## monoclinic BiSb2S5 in C2/m, #12
HSE06+D3 results
magnetic moment: 0.00 μB/formula unit

## HfZrVTe6 in Cm
LDA results
remark: another spin order may be lower
magnetic moment per formula unit: 1.52 μB

## cubic Fe5Mo3 in Im-3m, #229
PBE results
remark: another spin order may be lower
total magnetic moment per formula unit: 9.54 μB

## orthorhombic KVWO6 in Pna21, #33
r²SCAN results
net magnetic moment: 0.00 μB/formula unit